First-principles data

[DFT (r2SCAN)] Sc5P4O (I4): unit-cell volume = 350.2 Å³, number of atoms in the cell = 20
[DFT (r2SCAN)] Ta2Mn3Co (P63/mmc): unit-cell volume = 164.6 Å³, number of atoms in the cell = 12
[DFT (PBE)] Zn4S3Se (P3m1, trigonal): unit-cell volume = 335.6 Å³, number of formula units Z = 2, volume per atom = 20.97 Å³
[r2SCAN+rVV10] AgSb (Pmma, orthorhombic): unit-cell volume (8 atoms) = 179.4 Å³
[DFT (r2SCAN)] BaSrNCl (R3m, rhombohedral): unit-cell volume (hexagonal axes) = 303.4 Å³, number of atoms in the cell = 12
[DFT (r2SCAN)] CeAuSn (P63mc): unit-cell volume = 152.5 Å³, number of atoms in the cell = 6
[PET-OMat-S (machine-learned potential)] SnPb5C2 (I-4): unit-cell volume (Z = 2) = 460.3 Å³
[r2SCAN+U] CaCuNiF6 (P4_2nm, tetragonal): unit-cell volume (Z = 2) = 225.9 Å³, volume per atom = 12.55 Å³